DFT results

* Zn₃Al₂O₆ [R3m]: GGA-PBEsol C13 115.0 GPa, C33 326.0 GPa, C44 49.39 GPa, VRH Poisson's ratio 0.358, polycrystalline longitudinal elastic wave velocity vl 7.084 km/s, transverse sound velocity vt of the polycrystalline aggregate 3.328 km/s
* MnZnSn₂O₆ [R3]: GGA-PBEsol C13 99.98 GPa, C33 196.3 GPa, C44 26.23 GPa, max. atomic spin moment ms 4.180 μ_B, VRH Poisson's ratio 0.378, polycrystalline longitudinal elastic wave velocity vl 5.743 km/s
* ordered Mg₀.₂Cd₀.₂Zn₀.₆S [R3m]: GGA-PBEsol C13 45.43 GPa, C33 126.8 GPa, C44 20.69 GPa, VRH Poisson's ratio 0.337, polycrystalline longitudinal elastic wave velocity vl 5.124 km/s, transverse sound velocity vt of the polycrystalline aggregate 2.543 km/s
* Mg2CuAlS4 [I-42m]: GGA-PBEsol C13 61.63 GPa, C33 95.81 GPa, C44 30.35 GPa, VRH Poisson's ratio 0.351, polycrystalline longitudinal elastic wave velocity vl 6.123 km/s, transverse sound velocity vt of the polycrystalline aggregate 2.934 km/s
* LaBiO₂Te [I4mm]: GGA-PBEsol C13 43.75 GPa, C33 97.49 GPa, C44 21.50 GPa, VRH Poisson's ratio 0.302, polycrystalline longitudinal elastic wave velocity vl 3.808 km/s, transverse sound velocity vt of the polycrystalline aggregate 2.028 km/s
* YAlCO [R-3m]: HSE12 C13 104.6 GPa, C33 291.8 GPa, C44 123.0 GPa, VRH Poisson's ratio 0.218, polycrystalline longitudinal elastic wave velocity vl 8.485 km/s, transverse sound velocity vt of the polycrystalline aggregate 5.095 km/s
* Cs₂K₂HgSb₂ [R-3m]: GGA-PBEsol C13 7.03 GPa, C33 30.70 GPa, C44 1.91 GPa, VRH Poisson's ratio 0.340, polycrystalline longitudinal elastic wave velocity vl 2.135 km/s, transverse sound velocity vt of the polycrystalline aggregate 1.052 km/s
* BaSr2Sb2 [P-3m1]: GGA-PBEsol C13 23.62 GPa, C33 27.75 GPa, C44 20.86 GPa, VRH Poisson's ratio 0.282, polycrystalline longitudinal elastic wave velocity vl 3.223 km/s, transverse sound velocity vt of the polycrystalline aggregate 1.774 km/s
* Ba₃Sr₃As₄P₂ [P-62m]: r²SCAN C13 25.97 GPa, C33 70.48 GPa, C44 26.37 GPa, VRH Poisson's ratio 0.266, polycrystalline longitudinal elastic wave velocity vl 4.019 km/s, transverse sound velocity vt of the polycrystalline aggregate 2.269 km/s
* Ta₂SiP [P4mm]: GGA-PBEsol C13 128.9 GPa, C33 309.9 GPa, C44 81.92 GPa, intraband plasma frequency ωp (isotropic average) 4.441 eV, free-carrier plasma energy in the ab plane 4.956 eV, Drude ħω_p (c-axis component) 3.170 eV
* Mg2TiSn [P4/mmm]: HSE C13 35.65 GPa, C33 139.4 GPa, C44 56.38 GPa, VRH Poisson's ratio 0.215, polycrystalline longitudinal elastic wave velocity vl 5.614 km/s, transverse sound velocity vt of the polycrystalline aggregate 3.382 km/s
* ordered Sr₂Ge₀.₅Sn₀.₅ [R-3m]: r²SCAN C13 18.61 GPa, C33 48.05 GPa, C44 22.17 GPa, VRH Poisson's ratio 0.237, polycrystalline longitudinal elastic wave velocity vl 3.740 km/s, transverse sound velocity vt of the polycrystalline aggregate 2.195 km/s
* In₂BiS [R-3m]: HSE (remark: doubtful: it relaxed to a cell whose proportions differ from the given one's by over 8%) C13 49.04 GPa, C33 61.12 GPa, C44 21.67 GPa, VRH Poisson's ratio 0.400, polycrystalline longitudinal elastic wave velocity vl 3.050 km/s, transverse sound velocity vt of the polycrystalline aggregate 1.245 km/s
* ScZrRu₂ [P4/mmm]: GGA-PBEsol C13 99.96 GPa, C33 326.3 GPa, C44 63.85 GPa, intraband plasma frequency ωp (isotropic average) 5.812 eV, free-carrier plasma energy in the ab plane 5.966 eV, Drude ħω_p (c-axis component) 5.491 eV
* KNaZnTe2 [I-4m2]: vdW-DF3-opt1 C13 11.59 GPa, C33 40.19 GPa, C44 3.87 GPa, VRH Poisson's ratio 0.336, polycrystalline longitudinal elastic wave velocity vl 2.816 km/s, transverse sound velocity vt of the polycrystalline aggregate 1.399 km/s
* SrSiN₂ [I-42d]: r²SCAN C13 111.6 GPa, C33 152.9 GPa, C44 98.64 GPa, VRH Poisson's ratio 0.276, polycrystalline longitudinal elastic wave velocity vl 7.410 km/s, transverse sound velocity vt of the polycrystalline aggregate 4.124 km/s
* LiCa₂AgP₂ [P-6m2]: GGA-PBEsol C13 29.83 GPa, C33 78.15 GPa, C44 38.40 GPa, VRH Poisson's ratio 0.230, polycrystalline longitudinal elastic wave velocity vl 5.662 km/s, transverse sound velocity vt of the polycrystalline aggregate 3.352 km/s
* NiAs-type palladium monotelluride: BEEF-vdW C13 63.09 GPa, C33 126.6 GPa, C44 16.77 GPa, VRH Poisson's ratio 0.404, polycrystalline longitudinal elastic wave velocity vl 3.588 km/s, transverse sound velocity vt of the polycrystalline aggregate 1.440 km/s
* RbZnP [P6₃/mmc]: GGA-PBEsol C13 10.27 GPa, C33 57.22 GPa, C44 17.06 GPa, VRH Poisson's ratio 0.218, polycrystalline longitudinal elastic wave velocity vl 4.401 km/s, transverse sound velocity vt of the polycrystalline aggregate 2.642 km/s
* BaSrCd2 [R3m]: GGA-PBEsol C13 10.22 GPa, C33 11.68 GPa, C44 6.66 GPa, VRH Poisson's ratio 0.268, polycrystalline longitudinal elastic wave velocity vl 2.393 km/s, transverse sound velocity vt of the polycrystalline aggregate 1.347 km/s
* ordered AlAs₀.₅Sb₀.₅ [P-4m2]: GGA-PBEsol C13 46.39 GPa, C33 91.85 GPa, C44 42.20 GPa, VRH Poisson's ratio 0.272, Vickers hardness HV from an empirical formula 5.010 GPa, polycrystalline longitudinal elastic wave velocity vl 5.145 km/s
* Zr2O [P-3m1]: vdW-DF-cx C13 117.4 GPa, C33 293.1 GPa, C44 92.02 GPa, VRH Poisson's ratio 0.277, polycrystalline longitudinal elastic wave velocity vl 6.518 km/s, transverse sound velocity vt of the polycrystalline aggregate 3.622 km/s
* MnFeAl [P4/nmm]: GGA-PBEsol C13 145.1 GPa, C33 253.4 GPa, C44 155.9 GPa, max. atomic spin moment ms 1.784 μ_B, VRH Poisson's ratio 0.238, polycrystalline longitudinal elastic wave velocity vl 6.929 km/s